DFT results

Q: What does PBEsol give for tetragonal LuFeSi in I4/mmm?
A: The net magnetic moment is 0.22 μB/formula unit.

Q: What does r2SCAN give for monoclinic NaCaTiTaO₆ in P2₁?
A: The net magnetic moment is 0.00 μB/formula unit.

Task: estimate the r2SCAN result for rhombohedral La₃MnPt₈ in R3m.
Answer: net magnetic moment 4.75 μB/formula unit

Q: What does OFR2 give for orthorhombic Ni₆Co₃Cu₂Al in Immm (remark: another spin order may be lower)?
A: The net magnetic moment is 7.39 μB/formula unit.

Q: What does r2SCAN+U give for monoclinic Ba₃YMo₂O₉ in Cm?
A: The net magnetic moment is 0.00 μB/formula unit.

Q: What does r2SCAN give for hexagonal AcNi₅ in P6/mmm?
A: The net magnetic moment is 1.83 μB/formula unit.

Task: estimate the r2SCAN result for tetragonal Ti₄VNi₃ in P4/mmm.
Answer: net magnetic moment 0.00 μB/formula unit

Q: What does r2SCAN+D4 give for monoclinic H₂SO₄ in P2₁/c?
A: The net magnetic moment is 0.00 μB/formula unit.

Task: estimate the r2SCAN result for YPbH in P-6m2.
Answer: net magnetic moment 0.00 μB/formula unit

Q: What does r2SCAN give for trigonal BaIr₂O₆ in P3̄1m?
A: The net magnetic moment is 0.00 μB/formula unit.

Q: What does r2SCAN+rVV10 give for PbSnTe2 in R-3m?
A: The net magnetic moment is 0.00 μB/formula unit.

Q: What does r2SCAN give for orthorhombic Li₃VO₃ in Fmm2 (remark: another spin order may be lower)?
A: The net magnetic moment is 0.50 μB/formula unit.

Task: estimate the r2SCAN+U result for trigonal Ba₃Ti₂TaO₉ in P3̄m1.
Answer: net magnetic moment 1.00 μB/formula unit

Q: What does r2SCAN give for KNbO3 in P4mm?
A: The net magnetic moment is 0.00 μB/formula unit.

Q: What does BEEF-vdW give for monoclinic Gd₂La₂ON₃ in Pm (remark: another spin order may be lower)?
A: The net magnetic moment is 13.99 μB/formula unit.

Task: estimate the r2SCAN result for Li5Ga2 in C2/m.
Answer: net magnetic moment 0.00 μB/formula unit

Task: estimate the v2-sregTM result for orthorhombic Gd₃Ni₃Al₂Ga in Amm2 (remark: another spin order may be lower).
Answer: net magnetic moment 21.74 μB/formula unit

Task: estimate the r2SCAN result for monoclinic Dy₂O₂(O₂) in C2/m (remark: 4f moments left out).
Answer: net magnetic moment 0.00 μB/formula unit

Q: What does r2SCAN+rVV10 give for monoclinic KGa₃Cl₈ in P2/c?
A: The net magnetic moment is 0.00 μB/formula unit.

Q: What does r2SCAN+rVV10 give for Cs3AuSe in R3c?
A: The net magnetic moment is 0.00 μB/formula unit.

Task: estimate the PBEsol result for tetragonal Cr₂NiCu in P4/mmm.
Answer: net magnetic moment 0.00 μB/formula unit

Task: estimate the r2SCAN result for LaInP2S6 in P21.
Answer: net magnetic moment 0.00 μB/formula unit

Q: What does r2SCAN give for hexagonal Y₃CuSnS₇ in P6₃?
A: The net magnetic moment is 0.00 μB/formula unit.

Q: What does r2SCAN give for Pd7Se2 in P21/c?
A: The net magnetic moment is 0.00 μB/formula unit.